Simulation summary

Q: What does r2SCAN with HSE06 band edges give for hydrogen at an interstitial site (Hᵢ) in Na₂RbBO₃ in Pmmn (in the growth environment that most promotes this defect)?
A: The charge-state +1 formation energy (EF at the VB maximum) is -0.63 eV, the charge-state 0 formation energy (EF at the VB maximum) is 2.27 eV and the charge-state -1 formation energy (EF at the VB maximum) is 5.70 eV.